DFT results

r2SCAN predicts that fergusonite yttrium niobate has an elastic modulus c44 of 56.3 GPa, an elastic modulus c55 of 84.2 GPa, an elastic modulus c66 of 54.9 GPa, an elastic modulus c15 of 27.5 GPa, an elastic modulus c25 of -2.3 GPa and an elastic modulus c35 of -24.9 GPa.
r2SCAN gives Pt2Cu2Ge (R-3m, #166) a bulk modulus K of 194 GPa.